PbLu2S4 in Pnma was studied in r2SCAN shifted to the HSE06 gap, where its onset of direct absorption at 1 per μm equals 3.41 eV, its theoretical onset above band gap equals 0.56 eV, its onset of direct absorption at 10 per μm equals 3.72 eV, its direct absorption at 589 nm equals 0.00 per μm and its efficiency of an ideal solar cell 0.5 μm thick by direct absorption equals 1.6 %.
Within r2SCAN, ordered MgIn3.75Ga0.25 in P4/mmm is found to have a mean Bader basin volume (Mg) of 8.5 Å³, a mean Bader basin volume (In) of 28.6 Å³ and a mean Bader basin volume (Ga) of 22.3 Å³.